Computed values

With derived from a search for surface states (r2SCAN), we obtain for Zr3N4 (Pnma) (remark: may differ on a face or cut of like energy) a share of the crystal's semilocal gap that the face keeps of 100 %.